Calculated properties

DFT-r2SCAN gives Mg2Ni3Rh in R-3m a real part of the relative permittivity at 633 nm of -8.4 and an Im(ε) at 633 nm of 19.
DFT-HSE06 predicts that C5H14AsNO4 in P2_1 has a computed band gap of 6.64 eV.
r2SCAN+rVV10 gives AgCuHgGeSe4 in I-4 (at 300 K) a phonon frequency at which cumulative κ_lat reaches 50% of the total of 28 cm^-1 and a phonon frequency at which cumulative κ_lat reaches 90% of the total of 92 cm^-1.
DFT-r2SCAN predicts that Mg2RhIrSn4 in Amm2 has a ⟨ε2^inter⟩ (800–2500 nm) of 21.